DFT results

When HgLi (Pm-3m) (cell parameters taken from LiAg) is calculated with DFT-PBEsol, the DOS within ~0.2 eV of EF is 0.259 states/eV per atom and the average Fermi velocity is 13.35 10⁵ m/s.
When Ir3Si (Pm-3m) is calculated with AM05, the DOS within ~0.2 eV of EF is 0.934 states/eV per atom and the average Fermi velocity is 3.000 10⁵ m/s.
When alpha-Sn (biaxially strained by +1.2% in the (111) plane) is calculated with WC+SOC, the DOS within ~0.2 eV of EF is 0.090 states/eV per atom.
When AlCu2Ru (F-43m) is calculated with DFT-r2SCAN (remark: doubtful), the DOS within ~0.2 eV of EF is 0.337 states/eV per atom.
We ran DFT-PBE on NaSbZn (P4/nmm) and found that its DOS within ~0.2 eV of EF is 0.101 states/eV per atom.
When FeKO6Ti2 (P4/mmm) is calculated with DFT-r2SCAN, the DOS within ~0.2 eV of EF is 0.104 states/eV per atom, the spin polarization near the Fermi level is -99.84 % and the largest local magnetic moment (spin contribution) is 3.995 Bohr magnetons.
We ran DFT (LDA) on epsilon-NTa (P-62m) (pressurized to 9 GPa) and found that its DOS within ~0.2 eV of EF is 0.092 states/eV per atom.
When AgW3 (Pm-3m) is calculated with PBE+SOC, the DOS within ~0.2 eV of EF is 0.608 states/eV per atom and the average Fermi velocity is 5.569 10⁵ m/s.